Calculated properties

We ran r²SCAN+rVV10 on Y4Cu3Bi8 [P-4m2] and found that its unit-cell volume is 384.6 Å³ and its number of formula units Z is 1. We ran rVV10 on 3R-niobium diselenide and found that its cell volume (hexagonal axes, Z = 3) is 205.2 Å³.